First-principles data

compound, space group, case, method, remark, result, observed
YScS2, P4/mmm, -, r²SCAN, -, directionally averaged linear coefficient of thermal expansion (CTE) at room temperature 12.90 ppm/K; Grüneisen coefficient at a temperature of 300 K 2.001; isobaric heat capacity C_p at room temperature 94.56 J/(mol K); entropy at 298.15 K 117.80 J/(mol K), -
"Sb–Te–Se glass (24 at.% Sb, 39 at.% Te and 37 at.% Se)", -, -, r2SCAN+rVV10, a learned potential made the glass, phonon entropy S_ph (T = 300 K) 5.80 k_B per atom; vibrational zero-point energy 19.2 meV atom⁻¹, -
La2Rh2Al, #64, -, r²SCAN, -, energy above the convex hull 19 meV atom⁻¹; cohesion energy 5.29 eV/atom; Fermi-level density of states 0.87 per eV per atom; unrenormalised electronic heat capacity coefficient 10.25 mJ/(mol K²); ρ_calc 7.58 g cm⁻³, -
Be6Te5O, #157, -, PET-OMAD-S (machine-learned potential), -, directionally averaged linear coefficient of thermal expansion (CTE) at room temperature 8.177 ppm/K; Grüneisen coefficient at a temperature of 300 K 0.961; isobaric heat capacity C_p at room temperature 241.9 J/(mol K); entropy at 298.15 K 286.1 J/(mol K), -
Pa2CTe2, #12, -, r²SCAN, -, energy above the convex hull 0.0 meV atom⁻¹; cohesion energy 5.93 eV/atom; Fermi-level density of states 0.32 per eV per atom; unrenormalised electronic heat capacity coefficient 3.80 mJ/(mol K²); ρ_calc 9.60 g cm⁻³; SOC-corrected formation energy -0.962 eV/atom, -
La4Ni2C5, #25, -, r²SCAN, -, energy above the convex hull 51 meV atom⁻¹; cohesion energy 6.00 eV/atom; Fermi-level density of states 0.46 per eV per atom; unrenormalised electronic heat capacity coefficient 11.8 mJ/(mol K²); ρ_calc 6.52 g cm⁻³, -
Pu2Al3Ge, #166, -, r²SCAN, -, energy above the convex hull 0.0 meV atom⁻¹; cohesion energy 4.04 eV/atom; Fermi-level density of states 0.77 per eV per atom; unrenormalised electronic heat capacity coefficient 10.86 mJ/(mol K²); ρ_calc 8.99 g cm⁻³; SOC-corrected formation energy -0.510 eV/atom, -
RhSn, #62, ε_biax = -1.2% in the (100) plane, PBEsol+DMFT, -, γ_el 1.818 mJ/(mol K²), -
MgFeSiO4, #62, -, harmonic phonons in HSE06 (with PBEsol+U's Born charges), -, "vibrational entropy at 298 K (HSE06) 109.2 J/(mol K); HSE06 harmonic constant-volume heat capacity C_V at 298 K 121.1 J/(mol K); first phononic band gap edge ratio ω_top/ω_bottom from HSE06 (1 when there is no gap) 1.02; HSE06 hybrid-functional frequency of the top Gamma-point mode excluding the LO shift 986 1/cm; largest imaginary phonon frequency (HSE06, given as negative, 0 if none) 0 1/cm; lowest HSE06 optical phonon frequency at Γ (negative if imaginary) 51 1/cm", -
Mg3BN3, #123, -, PET-OMAD-S (machine-learned potential), -, entropy at 298.15 K 106.05 J/(mol K), -
NdNb2Al4, #139, -, PBEsol+DMFT, -, γ_el 14.581 mJ/(mol K²), -
Hf4Zn3Al, #25, -, r²SCAN, -, energy above the convex hull 29 meV atom⁻¹; cohesion energy 4.46 eV/atom; Fermi-level density of states 0.65 per eV per atom; unrenormalised electronic heat capacity coefficient 12.24 mJ/(mol K²); ρ_calc 10.62 g cm⁻³; SOC-corrected formation energy -0.282 eV/atom, -
BaAu3GaS4, #19, -, "PET-MAD, harmonic, on a structure that the potential relaxed and DFT didn't", -, MLIP ratio of the top to the bottom of the first phonon gap (1 if gapless) 1.14; E_ZP (ML potential) 31.9 meV atom⁻¹; vibrational entropy at 298 K from a machine-learning potential 351.0 J/(mol K), -
Sc4Pt2PdNi, #166, -, PBEsol+DMFT, -, γ_el 14.040 mJ/(mol K²), -
Mg2Ta2O7, #2, -, r²SCAN, -, phonon contribution to the entropy (T = 50 K) 16 J/(mol K); phonon contribution to the entropy (T = 100 K) 54 J/(mol K); phonon contribution to the entropy (T = 200 K) 136 J/(mol K); phonon contribution to the entropy (T = 298 K) 208 J/(mol K); phonon contribution to the entropy (T = 600 K) 368 J/(mol K); phonon contribution to the entropy (T = 1000 K) 502 J/(mol K), -
Y2Mn3Al, #166, -, r²SCAN, -, energy above the convex hull 5 meV atom⁻¹; cohesion energy 3.82 eV/atom; Fermi-level density of states 0.77 per eV per atom; unrenormalised electronic heat capacity coefficient 10.92 mJ/(mol K²); ρ_calc 5.03 g cm⁻³, -
PaTiI6, P-31m, -, r2SCAN+U+rVV10, -, heat capacity C_v at 50 K 120.8 J/(mol K); heat capacity C_v at 100 K 168.0 J/(mol K); heat capacity C_v at 200 K 190.4 J/(mol K); heat capacity C_v at 298 K 195.2 J/(mol K); heat capacity C_v at 600 K 198.4 J/(mol K); heat capacity C_v at 1000 K 199.2 J/(mol K), -
Ni5CuZn6, #65, -, r²SCAN, -, energy above the convex hull 16 meV atom⁻¹; cohesion energy 3.21 eV/atom; Fermi-level density of states 0.47 per eV per atom; unrenormalised electronic heat capacity coefficient 13.3 mJ/(mol K²); ρ_calc 8.86 g cm⁻³, -
Mg2Ti3O8, #12, -, r²SCAN, -, heat capacity C_v at 50 K 22 J/(mol K); heat capacity C_v at 100 K 78 J/(mol K); heat capacity C_v at 200 K 182 J/(mol K); heat capacity C_v at 298 K 239 J/(mol K); heat capacity C_v at 600 K 298 J/(mol K); heat capacity C_v at 1000 K 315 J/(mol K), -
Hf3Zr3FeSn2, #189, -, r²SCAN, -, energy above the convex hull 25 meV atom⁻¹; cohesion energy 5.64 eV/atom; Fermi-level density of states 0.76 per eV per atom; unrenormalised electronic heat capacity coefficient 16.02 mJ/(mol K²); ρ_calc 9.60 g cm⁻³; SOC-corrected formation energy -0.386 eV/atom, -
perovskite LuGaO3, -, -, r²SCAN, -, heat capacity C_v at 50 K 15.0 J/(mol K); heat capacity C_v at 100 K 39.5 J/(mol K); heat capacity C_v at 200 K 77.5 J/(mol K); heat capacity C_v at 298 K 97.0 J/(mol K); heat capacity C_v at 600 K 116.5 J/(mol K); heat capacity C_v at 1000 K 121.5 J/(mol K), -
MgNi2O4, #63, same cell size and shape as MgTi2O4, PBEsol+DMFT, -, γ_el 51.471 mJ/(mol K²), -
La2Mg4RhPt, Amm2, -, r²SCAN, -, energy above the convex hull 0.0 meV atom⁻¹; cohesion energy 3.84 eV/atom; Fermi-level density of states 0.58 per eV per atom; unrenormalised electronic heat capacity coefficient 10.96 mJ/(mol K²); ρ_calc 6.01 g cm⁻³; SOC-corrected formation energy -0.608 eV/atom, -
ordered Hf0.25Zr0.75C, #221, -, PET-OMAD-S (machine-learned potential), -, directionally averaged linear coefficient of thermal expansion (CTE) at room temperature 4.615 ppm/K; Grüneisen coefficient at a temperature of 300 K 1.246; isobaric heat capacity C_p at room temperature 38.32 J/(mol K); entropy at 298.15 K 36.26 J/(mol K), -
Eu2RhTiO6, #12, -, r²SCAN, -, energy above the convex hull 11 meV atom⁻¹; cohesion energy 5.97 eV/atom; Fermi-level density of states 0.98 per eV per atom; unrenormalised electronic heat capacity coefficient 23.0 mJ/(mol K²); ρ_calc 7.75 g cm⁻³, -
Nb2Ni3Ga, #194, -, r²SCAN, -, energy above the convex hull 23 meV atom⁻¹; cohesion energy 5.28 eV/atom; Fermi-level density of states 0.90 per eV per atom; unrenormalised electronic heat capacity coefficient 12.78 mJ/(mol K²); ρ_calc 8.96 g cm⁻³, -
Y3CuSe6, P-1, +2% uniaxial strain along [001], PBEsol+DMFT, -, γ_el 4.24 mJ/(mol K²), -
Sc4BS3, #65, -, "r2SCAN, harmonic, at constant volume", -, lattice specific heat at 298 K in the harmonic approximation (r2SCAN) 172.0 J/(mol K), -
Sm2GeO5, #14, -, "r2SCAN, harmonic", -, r2SCAN first phonon gap ω_top/ω_bottom (no gap = 1) 1.24; zero-point energy (r2SCAN) 63.6 meV atom⁻¹; harmonic vibrational entropy at 298 K from r2SCAN 172.8 J/(mol K), -
La2Co2Rh3B4, #69, -, r²SCAN, -, energy above the convex hull 11 meV atom⁻¹; cohesion energy 5.91 eV/atom; Fermi-level density of states 0.37 per eV per atom; unrenormalised electronic heat capacity coefficient 9.6 mJ/(mol K²); ρ_calc 8.50 g cm⁻³, -
La3RuBi, R3m, -, PBEsol+DMFT, -, γ_el 10.885 mJ/(mol K²), -
TaSi2, I4/mmm, -, r²SCAN, -, energy above the convex hull 82 meV atom⁻¹; cohesion energy 6.14 eV/atom; Fermi-level density of states 0.26 per eV per atom; unrenormalised electronic heat capacity coefficient 1.83 mJ/(mol K²); ρ_calc 9.05 g cm⁻³; SOC-corrected formation energy -0.377 eV/atom, "TaSi2 (P6222): Sommerfeld coefficient 3.21 mJ/(mol K²) (low-temperature specific heat); TaSi2 (hexagonal, P6222): density 9.14 g/cm³ (theoretical density), formation enthalpy -28.5 kcal/mol (298 K)"